Simulation summary

Hf3TiN4 (hafnium titanium nitride) (Cmmm) was studied in DFT (r2SCAN), where its volume of the unit cell equals 177.2 Å³ and its number of formula units Z equals 2.

Within DFT-PBEsol, SrTiO2 (R3m) (remark: doubtful) is found to have a volume of the unit cell (hexagonal axes) of 193.5 Å³ and a number of atoms in the cell of 12.

BaBi2Sc2O7 (barium bismuth scandium oxide) (R32) was studied in SevenNet-l3i5 (machine-learned potential), where its volume of the unit cell (hexagonal axes, Z = 3) equals 756.9 Å³ and its volume per atom equals 21.02 Å³.

Within r2SCAN+rVV10, TlSnSbO6 (P42nm) is found to have a volume of the unit cell of 226.1 Å³, a number of atoms in the cell of 18 and a volume per atom of 12.56 Å³.

Within hybrid DFT (HSE06), Cu2ZnCl4 (copper zinc chloride) (P-42m) is found to have a volume of the unit cell of 158.3 Å³, a number of atoms in the cell of 7 and a volume per atom of 22.62 Å³.

YTe (yttrium telluride) (F-43m) was studied in revPBE, where its volume of the unit cell equals 329.2 Å³ and its number of atoms in the cell equals 8.

Sc4GaN5 (I4/mmm) was studied in DFT (r2SCAN), where its volume of the unit cell (20 atoms) equals 221.0 Å³ and its volume per atom equals 11.05 Å³.

Ti2Cu4Ni2B (titanium copper nickel boride) (I4/mmm) was studied in r2SCAN+rVV10, where its volume of the unit cell equals 211.8 Å³ and its number of formula units Z equals 2.

Within DFT (r2SCAN), Mg2CoIrAs2 (magnesium cobalt iridium arsenide) (Ibam) is found to have a volume of the unit cell (Z = 4) of 391.9 Å³.

Within Stillinger-Weber (force field), Cd2ZnSe3 (cadmium zinc selenide) (P3m1) is found to have a volume of the unit cell (Z = 2) of 310.7 Å³.

Within DFT-PBE, B2 CuZn is found to have a volume of the unit cell of 26.15 Å³ and a number of atoms in the cell of 2.

Within DFT (r2SCAN), scheelite-type ZrSiO4 is found to have a volume of the unit cell of 236.6 Å³ and a number of atoms in the cell of 24.

Within DFT (r2SCAN), the Ti-Fe-Be-Al compound Ti2Fe4BeAl (P4/mmm) is found to have a volume of the unit cell of 99.28 Å³, a number of atoms in the cell of 8 and a volume per atom of 12.41 Å³.

Within GFN1-xTB (tight binding), SnSi4C3Ge2 (R3m) is found to have a volume of the unit cell (hexagonal axes) of 466.6 Å³ and a number of atoms in the cell of 30.

Within DFT-PBE, Ti3HfO8 (titanium hafnium oxide) (Pm) is found to have a volume of the unit cell (12 atoms) of 214.5 Å³ and a volume per atom of 17.88 Å³.

Within rev-vdW-DF2, MnPS3 (C2/m) is found to have a volume of the unit cell (Z = 4) of 398.6 Å³ and a volume per atom of 19.93 Å³.

Within PET-OMAD-S+D3(BJ) (machine-learned potential), Na3Cl2Br (P-3m1) is found to have a volume of the unit cell of 132.3 Å³, a number of atoms in the cell of 6 and a volume per atom of 22.05 Å³.

Within DFT (r2SCAN), ErCdNpO6 (P42nm) is found to have a volume of the unit cell of 255.6 Å³, a number of formula units Z of 2 and a volume per atom of 14.20 Å³.

ZnMnO3 (zinc manganese oxide) (R3c) was studied in DFT (r2SCAN), where its volume of the unit cell (hexagonal axes, 30 atoms) equals 282.6 Å³.

CaLa2CoO6 (calcium lanthanum cobalt oxide) (R-3) was studied in DFT (r2SCAN), where its volume of the unit cell (hexagonal axes) equals 382.8 Å³ and its number of atoms in the cell equals 30.

the Ba-Sr-Mg-Zn compound Ba5Sr2MgZn2 (P4/mbm) was studied in DFT (r2SCAN), where its volume of the unit cell (Z = 2) equals 947.2 Å³ and its volume per atom equals 47.36 Å³.

Within DFT (LDA), Sc2GeHfO7 (Cm) is found to have a volume of the unit cell (22 atoms) of 286.3 Å³.

SrIrPdO6 (P312) was studied in DFT-PBEsol, where its volume of the unit cell (Z = 1) equals 124.7 Å³.

Within DFT-PBEsol, Al7NSb6 (I-4m2) is found to have a volume of the unit cell of 711.0 Å³, a number of formula units Z of 2 and a volume per atom of 25.39 Å³.

Within DFT-PBEsol, Gd3GaO6 (gadolinium gallium oxide) (Cm) is found to have a volume of the unit cell of 296.6 Å³ and a number of atoms in the cell of 20.

Within r2SCAN+rVV10, the Nb-Cu compound Nb5Cu (P4/mmm) is found to have a volume of the unit cell of 100.9 Å³, a number of atoms in the cell of 6 and a volume per atom of 16.81 Å³.

the Pt-Zn compound Pt3Zn (I4/mmm) was studied in DFT (r2SCAN), where its volume of the unit cell equals 119.0 Å³, its number of atoms in the cell equals 8 and its volume per atom equals 14.88 Å³.

Within DFT-PBEsol, Ni2AgSi (P4/mmm) is found to have a volume of the unit cell of 48.46 Å³ and a number of atoms in the cell of 4.

PtZr3S6Se2 (R-3m) was studied in hybrid DFT (HSE06), where its volume of the unit cell (hexagonal axes, Z = 3) equals 839.5 Å³ and its volume per atom equals 23.32 Å³.

CaGdO2 (calcium gadolinium oxide) (R-3m) was studied in DFT (r2SCAN), where its volume of the unit cell (hexagonal axes) equals 169.1 Å³ and its number of atoms in the cell equals 12.

the La-Au-Sn compound La3Au8Sn3 (C2/m) was studied in DFT (r2SCAN), where its volume of the unit cell (28 atoms) equals 642.3 Å³ and its volume per atom equals 22.94 Å³.

KScTe2 (R-3m) was studied in DFT (LDA), where its volume of the unit cell (hexagonal axes, 12 atoms) equals 357.6 Å³.